beta-nickel pyrophosphate by BEEF-vdW (remark: not the ground state) -> theoretical energy gap 1.11 eV
La2Au4GaSi3 (P-4m2) by r2SCAN -> Fermi-level DOS projected onto La 5d orbitals (per eV per La atom) 0.54, Fermi-level DOS projected onto La 4f orbitals (per eV per La atom) 0.11, Fermi-level DOS projected onto Au 5d orbitals (per eV per Au atom) 0.11, Fermi-level DOS projected onto Ga 4s orbitals (per eV per Ga atom) 0.11, Fermi-level DOS projected onto Ga 4p orbitals (per eV per Ga atom) 0.27, Fermi-level DOS projected onto Si 3p orbitals (per eV per Si atom) 0.33